DFT results

Calculations on HfZr5S2Se10 in P1 with vdW-DF-cx yield a theoretical E_gap of 0.48 eV. With HSE06 hybrid DFT, we obtain for Fr3CoBr5 in I4/mcm a theoretical E_gap of 4.06 eV.